Computed values

formula & space group & method & result \\
\hline
Ca5Ag4Sn & P4/mmm & r²SCAN & shear modulus 17.6 GPa; Young's modulus 46.2 GPa; Poisson ratio 0.31; density 4.86 g/cm³; hydrostatic bulk modulus 40.8 GPa; universal anisotropy index 0.53 \\
CsFeO7P2 & P2_1/c & r2SCAN+U & shear modulus 41 GPa; Young's modulus 100 GPa \\
PdAuIn4 & P4/mmm & r²SCAN & shear modulus 27.1 GPa; Young's modulus 73.2 GPa; Poisson ratio 0.35; density 9.32 g/cm³; hydrostatic bulk modulus 81.3 GPa; universal anisotropy index 0.06 \\
BaPtSi & P2_13 & r²SCAN & shear modulus 31 GPa; Young's modulus 83 GPa \\
In2O6SnZn & R3 & r²SCAN & shear modulus 62.3 GPa; Young's modulus 166 GPa; Poisson ratio 0.33; density 7.02 g/cm³; hydrostatic bulk modulus 163 GPa; universal anisotropy index 0.56 \\
Ti3RhIrIn3 & P-6 & r²SCAN & shear modulus 69.0 GPa; Young's modulus 178 GPa; Poisson ratio 0.29; density 9.23 g/cm³; hydrostatic bulk modulus 142 GPa; universal anisotropy index 0.05 \\
Au5CaPd & I-4m2 & r²SCAN & shear modulus 29.1 GPa; Young's modulus 81.0 GPa; Poisson ratio 0.39; density 14.1 g/cm³; hydrostatic bulk modulus 122 GPa; universal anisotropy index 1.1 \\
Mo3Si2V3 & Pmm2 & r²SCAN & shear modulus 139 GPa; Young's modulus 348 GPa; Poisson ratio 0.26; density 7.54 g/cm³; hydrostatic bulk modulus 239 GPa; universal anisotropy index 0.08 \\
Bi2Pd5 & C2/m & r²SCAN & shear modulus 29 GPa; Young's modulus 80 GPa \\
AgAu4 & Immm & r²SCAN & shear modulus 23.8 GPa; Young's modulus 67.6 GPa; Poisson ratio 0.42; density 17 g/cm³; hydrostatic bulk modulus 145 GPa; universal anisotropy index 0.96 \\
Ir4Si5 & P2_1/m & r²SCAN & shear modulus 108 GPa; Young's modulus 277 GPa \\
Ba5Bi6O18 & R3 & r²SCAN & shear modulus 55 GPa; Young's modulus 140 GPa \\